First-principles data

| compound | symmetry | system | method | remark | result |
|---|---|---|---|---|---|
| 2H-molybdenum disulphide | P6_3/mmc | pair made of a W atom occupying a Mo lattice site and a Se atom occupying a S lattice site | HSE06 hybrid DFT | - | E_bind for Se(S)^{0} + W(Mo)^{0} → (Se(S)-W(Mo))^{0} (> 0 is attractive) -0.03 eV |
| zinc-blende Si0.5Ge0.5 | F-43m | pair made of F at an interstitial site and a Ga atom occupying a Si lattice site, an ordered alloy | HSE06 hybrid DFT | Ga_Si–F_i can rearrange into a lower defect; F_i can rearrange into a lower defect | E_bind for E_F at the CBM (> 0 is attractive) -0.36 eV |
| α-quartz SiO2 | P3221 | C on Si's site next to a vacancy of Si | HSE06 hybrid DFT | C_Si–v_Si(-3) may not be converged; C_Si–v_Si can rearrange into a lower defect; v_Si(-3) may not be converged | E_bind for C(Si)^{0} + V(Si)^{3-} → (C(Si)-V(Si))^{3-} (> 0 is attractive) 1.07 eV |
| c-indium(III) oxide | - | pair made of interstitial O and a Sn atom occupying an In lattice site | PBE0 | - | E_bind for Sn(In)^{+} + O(i)^{0} → (Sn(In)-O(i))^{+} (> 0 is attractive) 0.07 eV; E_bind for Sn(In)^{+} + O(i)^{2-} → (Sn(In)-O(i))^{-} (> 0 is attractive) 0.88 eV |
| quartz-type germania | - | pair made of the O vacancy and the Ge vacancy | r2SCAN meta-GGA | the host may rearrange around v_Ge–v_O(-4); v_Ge–v_O(-4) may not be converged; v_Ge–v_O can rearrange into a lower defect; v_Ge(-4) may not be converged; v_Ge can rearrange into a lower defect | E_bind for V(Ge)^{4-} + V(O)^{0} → (V(Ge)-V(O))^{4-} (> 0 is attractive) 1.47 eV |
| cubic cadmium telluride | - | pair made of the Cd vacancy and an As atom occupying a Te lattice site | HSE06 hybrid DFT | As_Te–v_Cd can rearrange into a lower defect | E_bind for E_F at the CBM (> 0 is attractive) -0.92 eV |
| monoclinic ZrO2 | P21/c | Ge on Zr's site next to Mg on Zr's site | HSE06 hybrid DFT | the host may rearrange around Ge_Zr–Mg_Zr(0); the host may rearrange around Mg_Zr(+2) | E_bind for Fermi level at the host's own trapped hole's level (> 0 is attractive) -0.24 eV |
| β-gallium(III) oxide | - | pair made of a N atom occupying an O lattice site and a Be atom occupying a Ga lattice site | HSE06 hybrid DFT | the host may rearrange around Be_Ga–N_O(+3) | E_bind for Be(Ga)^{0} + N(O)^{3+} → (Be(Ga)-N(O))^{3+} (> 0 is attractive) 2.16 eV |
| beta-Si3N4 | P63/m | B on Si's site next to interstitial O | HSE06 hybrid DFT | B_Si–O_i(+1) can rearrange into a lower defect; B_Si–O_i can rearrange into a lower defect | E_bind for B(Si)^{0} + O(i)^{+} → (B(Si)-O(i))^{+} (> 0 is attractive) 1.43 eV |
| theta-aluminum oxide | - | pair made of the O vacancy and a Ga atom occupying an Al lattice site | HSE06 hybrid DFT | - | E_bind for E_F at midgap (> 0 is attractive) 1.24 eV; E_bind for E_F at the CBM (> 0 is attractive) 1.64 eV; E_bind for neutral pair from neutral constituents (> 0 is attractive) 1.28 eV |
| wurtzite aluminum nitride | P6_3mc | pair made of H at an interstitial site and a Hf atom occupying an Al lattice site | HSE06 hybrid DFT | - | E_bind for Hf(Al)^{+} + H(i)^{+} → (Hf(Al)-H(i))^{2+} (> 0 is attractive) -0.39 eV; E_bind for Hf(Al)^{+} + H(i)^{-} → (Hf(Al)-H(i))^{0} (> 0 is attractive) 1.31 eV; E_bind for Hf(Al)^{0} + H(i)^{-} → (Hf(Al)-H(i))^{-} (> 0 is attractive) 0.80 eV |
| 4H-SiC | P63mc | Mg on Si's site next to a vacancy of Si | HSE06 hybrid DFT | Mg_Si–v_Si(-3) can rearrange into a lower defect; Mg_Si–v_Si can rearrange into a lower defect; v_Si can rearrange into a lower defect | E_bind for Mg(Si)^{2-} + V(Si)^{-} → (Mg(Si)-V(Si))^{3-} (> 0 is attractive) -1.04 eV |